DFT results

Within GGA-PBEsol, zirconium molybdenum titanium silicide (ZrMoTi2Si4) [No. 47] is found to have a cell volume (Z = 1) of 120.3 Å³.
CrMo2Te2Se4 [Pc] was studied in r2SCAN+rVV10, where its cell volume (18 atoms) equals 400.3 Å³.